We ran r2SCAN+U on Tl₂Mn₂O₇ (space group No. 227) and found that its electron band mass is 0.23 mₑ. When ScSbSe₃ (space group No. 11) is calculated with r2SCAN+D3(BJ), the formation energy is -1.12 eV/atom. When Y₃Mg₂Au₃ (space group No. 193) is calculated with r²SCAN, the average Y Bader charge is 1.61 e, the average Mg Bader charge is 1.47 e and the average Au Bader charge is -2.59 e. We ran r²SCAN on NH₄MnAs₃S₆ (space group No. 146) and found that its constant-volume specific heat (Cv, 298 K) is 0.560 J/(g K). We ran BLYP on the (010) NaAgN₂O₄ surface (space group No. 43) (8.3 Å thick layer) (remark: doubtful: it includes the strain energy of another functional's geometry) and found that its surface energy σ is 0.20 J m-2. We ran r²SCAN on Li2CuBr2Cl (space group Cmc21) and found that its formation energy is -1.36 eV/atom. When C18H15N5O (space group P-1) is calculated with r2SCAN+rVV10, the energy above the convex hull is 200 meV atom⁻¹, the atomization energy per atom is 5.20 eV/atom and the mass per unit volume is 1.43 g/cm3. When YCo₂Ge₂ (space group No. 139) is calculated with r²SCAN, the average spin moment per Co atom including induced moments is 0.78 Bohr magnetons. We ran r²SCAN on Ca₅UN₄ (space group No. 12) and found that its electron band mass is 4.90 mₑ. When Zr on Hf's site next to interstitial H in monoclinic HfO2 (space group P21/c) is calculated with r²SCAN, the metastable (+1/0) charge transition level above the VBM is 4.34 eV and the metastable (0/-1) charge transition level above the VBM is 2.07 eV. When SrPu(BO₃)₂ (space group No. 148) is calculated with r2SCAN+U, the energy above the convex hull is 51 meV atom⁻¹ and the mass per unit volume is 5.62 g/cm3. When Y₃Cu₂Ga (space group No. 123) is calculated with r²SCAN, the shear elastic modulus is 36.8 GPa, the modulus of elasticity is 94.5 GPa, the Poisson's ratio σ is 0.28, the mass per unit volume is 5.98 g/cm3, the K is 73.0 GPa and the universal anisotropic index is 0.09. When a native Br interstitial (Brᵢ) in Li₆NBr₃ (space group No. 73) (optimal growth conditions for forming the defect) is calculated with r2SCAN with HSE06 band edges, the E_f(q = +1, E_F = E_VBM) is 2.15 eV, the E_f(q = 0, E_F = E_VBM) is 3.22 eV and the E_f(q = -1, E_F = E_VBM) is 4.44 eV. We ran r2SCAN+rVV10 on Rb₂GaBS₄ (space group No. 70) and found that its m_h* (∥ a) is 1.4 mₑ, its m_h* along b is 1.8 mₑ and its effective mass of holes in the c direction is 22 mₑ. When Cs2USb2S6 (space group C2/m) is calculated with r2SCAN+rVV10, the cesium 5p occupation number per atom is 6.0, the centre of gravity of the occupied Cs 5p states with respect to the top of the valence band is -7.75 eV, the uranium 6d occupation number per atom is 2.9, the uranium 5f occupation number per atom is 2.8, the centre of gravity of the occupied U 5f states with respect to the top of the valence band is -1.34 eV and the antimony 5s occupation number per atom is 1.8. When Zr₄N₃S (space group No. 194) is calculated with r²SCAN, the L* value is 89, the CIELAB a* (+ red, − green) is -5, the b* (CIELAB color) is 4 and the chroma C* is 7.